First-principles data

compound	symmetry	method	width of hyperbolic range [eV]	mean interband ε2 from 800 to 2500 nm
GaAgCa6	#139	r2SCAN	0.00	27